compound  space group  case  functional  remark  result
CuBaSb  No. 109  -  r2SCAN+rVV10  -  B/G 1.60; longitudinal sound velocity v_L 3.86 km/s; shear-wave speed c_s 2.25 km/s; average sound velocity 2.50 km/s; θ_Debye 244 K; minimum lattice thermal conductivity 0.50 W/m-K
Hf2MnAl3  P63/mmc  -  r²SCAN  -  magnitude of the Hf spin magnetic moment with spin-orbit coupling 0.15 Bohr magnetons; magnitude of the Mn spin magnetic moment with spin-orbit coupling 3.32 Bohr magnetons
tetragonal FeGa₃(001) covered by cubic LaCd(100)  -  -  r2SCAN+rVV10  -  closest atomic contact across the interface 2.84 Å; interface dipole Δ -1.50 eV
(101̄0)-oriented Mo₃V₃Sb₂ surface  No. 155  8.1 Å thick  PET-OMAD-S (machine-learned potential)  -  surface energy σ 2.16 J m-2
TaHf₂C  No. 194  -  r²SCAN  -  net magnetic moment μ 0.00 μB per atom
dititanium trisulfide (Ti₂S₃)  No. 12  -  r²SCAN  -  formation energy -1.62 eV per atom
Ni₂Zr₂Mg  No. 127  -  r²SCAN  -  distance between nearest nickel atoms 2.59 Å; shortest Zr–Ni bond length 2.68 Å; shortest Mg–Ni bond length 2.88 Å
NiCo₂  No. 12  -  r²SCAN  -  average volume per atom 10.6 Å^3/atom
CuAu-ordered Ga2SbAs  P-4m2  at 300 K  r2SCAN+rVV10  -  lattice component of thermal conductivity (κ_l) 27 W/m-K; κ_L (isotopically pure) 28 W/m-K; phonon thermal conductivity for a grain size of 100 nm 11 W/m-K; thermal diffusivity of the lattice 18 mm²/s; isochoric heat capacity per unit volume 1.54 MJ/(m³ K); specific-heat-weighted anharmonic phonon linewidth in percent of frequency 0.58
CuMgYP₂  No. 156  p-type carriers  r2SCAN + SOC  The undoped crystal's own electrons and holes change the coefficient by 10 μV/K or more up to 10¹⁹ per cm³ at 600 K and up to 10¹⁹ at 900 K, and the second set's often at heavier doping and lower temperature too. Those values hang on the gap, and on giving electrons and holes the same relaxation time. r2SCAN usually makes a gap too narrow. HSE06 gives these bands a gap of 0.77 eV  peak relaxation-time-normalized power factor at 300 K 6.3 ×10¹⁰ W/(m K² s); peak relaxation-time-normalized power factor at 600 K 17 ×10¹⁰ W/(m K² s); peak relaxation-time-normalized power factor at 900 K 30 ×10¹⁰ W/(m K² s)
PdFeZr₂Sb₂  No. 122  electron carriers  HSE06 + SOC  -  peak relaxation-time-normalized power factor at 300 K 6.8 ×10¹⁰ W/(m K² s); peak relaxation-time-normalized power factor at 600 K 20 ×10¹⁰ W/(m K² s); peak relaxation-time-normalized power factor at 900 K 40 ×10¹⁰ W/(m K² s)
VNd₇O₄Se₈  No. 55  -  r2SCAN shifted to the HSE06 gap  4f levels left out  computed absorption edge offset above E_g 1.01 eV; photon energy at which the direct absorption coefficient reaches 10 μm⁻¹ 3.98 eV; direct absorption coefficient at 589 nm 0.00 per μm; ideal solar conversion efficiency of a 0.5 micron thick PV cell without phonon-assisted absorption 2.5 %